Calculations on Pt and S on each other's sites in 1T-PtS2 (space group P-3m1) (charge: 0) with r²SCAN+rVV10 yield an energy to exchange two nearby atoms of 3.45 eV. With r2SCAN, we obtain for paired Al-on-Ni and Ni-on-Al antisites in YNi₃Al₉ (space group R32, rhombohedral) (charge: 0) an energy to exchange two nearby atoms of 1.99 eV. Calculations on paired Mg-on-Ti and Ti-on-Mg antisites in MgTi₂O₄ (space group I4₁/a, tetragonal) (charge: 0) with r²SCAN+U yield an energy to exchange two nearby atoms of 0.72 eV. With r2SCAN, we obtain for Ag and Cu on each other's sites in AgCuF3 (space group P-1) (charge: 0) an energy to exchange two nearby atoms of 1.20 eV. With r2SCAN, we obtain for Ta and Zn on each other's sites in Ta2Ru3Zn (space group P4/mmm) (charge: 0) an energy to exchange two nearby atoms of -0.04 eV. Calculations on paired Er-on-Ni and Ni-on-Er antisites in ErNiC₂ (space group Amm2, orthorhombic) (charge: 0) with r2SCAN (remark: ends as another defect, in which an exchanged atom lies far from the site that it was given) yield an energy to exchange two nearby atoms of 6.34 eV. With r2SCAN, we obtain for Te and Zr on each other's sites in Zr3Te (space group P42/n) (charge: 0) an energy to exchange two nearby atoms of 2.64 eV. Calculations on paired Al-on-Au and Au-on-Al antisites in AuAl₅Te₈ (space group P4̄2m, tetragonal) (charge: 0) with r²SCAN+rVV10 yield an energy to exchange two nearby atoms of -0.07 eV. With r2SCAN, we obtain for paired Ge-on-Ir and Ir-on-Ge antisites in Y₃Ir₂Ge₃ (space group Cmcm, orthorhombic) (charge: 0) an energy to exchange two nearby atoms of 1.46 eV. With r2SCAN, we obtain for paired P-on-Si and Si-on-P antisites in pyrite-type SiP₂ (charge: 0) an energy to exchange two nearby atoms of 1.91 eV. Calculations on Fe and Ga on each other's sites in FeGa5 (space group I4/mcm) (charge: 0) with r2SCAN yield an energy to exchange two nearby atoms of 0.58 eV. Calculations on paired Cd-on-Mg and Mg-on-Cd antisites in ordered Mg₀.₅Cd₀.₅Te (space group P4̄m2, tetragonal) (charge: 0) with r²SCAN+rVV10 yield an energy to exchange two nearby atoms of -0.01 eV.